HfScN (P3m1)
functional: DFT-r2SCAN
imaginary part of the interband dielectric function at 0.5 eV: 14
imaginary part of the interband dielectric function at 0.75 eV: 13
imaginary part of the interband dielectric function at 1 eV: 31
imaginary part of the interband dielectric function at 1.25 eV: 26
imaginary part of the interband dielectric function at 1.5 eV: 10
imaginary part of the interband dielectric function at 2 eV: 12